Simulation summary

According to r2SCAN, tetragonal ordered Zr0.25Hf0.75N [I4/mmm] (on the lattice of ZrTi3N4) has a density of states within about 0.2 eV of the Fermi energy of 0.252 states/eV per atom.
According to HSE03, tetragonal Sn4Cu2Fe [I4/mmm] has a density of states within about 0.2 eV of the Fermi energy of 0.308 states/eV per atom.